Q: What does r2SCAN meta-GGA give for alpha-NaVO3 (C2/c)?
A: The P_sp is 0.0 μC/cm2.

Q: What does r2SCAN meta-GGA give for OPScSr (Pmc21, No. 26)?
A: The P_sp is 42.7 μC/cm2, the upper limit of the energy barrier to polarisation reversal is 212 meV atom⁻¹, the upper limit on the depth of the polar energy well is 212 meV atom⁻¹, the ideal polarisation reversal field (upper limit) is 54.2 MV/cm and the energy difference ΔE (non-polar reference minus polar structure) is 212 meV atom⁻¹.

Task: estimate the r2SCAN meta-GGA result for scandium niobate (Pnc2, No. 30).
Answer: P_sp 0.4 μC/cm2, upper limit of the energy barrier to polarisation reversal 46.4 meV atom⁻¹, upper limit on the depth of the polar energy well 24.0 meV atom⁻¹ and energy difference ΔE (non-polar reference minus polar structure) 24.0 meV atom⁻¹